DFT results

Compound & Space group & Case & Functional & Result \\
\hline
tetragonal BaYSn$_2$ & No. 123 & 119Sn Mössbauer parameters & r²SCAN & isomer shift at Sn nuclei (CaSnO$_3$ or SnO$_2$ standard) 2.06 mm/s; quadrupole splitting (QS) at the Sn site -0.75 mm/s; electric field gradient V$_{zz}$ at Sn 9.10 ×10²¹ V/m²; EFG asymmetry parameter η at the Sn site 0.00 \\
orthorhombic indium antimonate (InSbO$_4$) & No. 65 & evaluated at temperature T = 600 K & r²SCAN & phonon frequency below which 50% of the heat is carried 99 cm-1; phonon frequency below which 90% of the heat is carried 247 cm-1 \\